Calculated properties

With r2SCAN+D3, we obtain for SbICl2 [Pnma] a phonon frequency with the largest IR intensity of 279 1/cm, an IR intensity of the strongest mode of 241 km/mol per formula unit, a total integrated infrared absorption intensity per unit volume of 4.31 km/mol per Å³, an IR intensity ratio I_max/ΣI of 42 % and a maximum zone-center phonon frequency without the nonanalytic correction of 334 1/cm.